{"compound": "Zr2SrBaO6", "space_group": "No. 225", "method": "DFT (r2SCAN)", "volume of the conventional unit cell [Å³]": 583.1, "number of formula units Z": 4}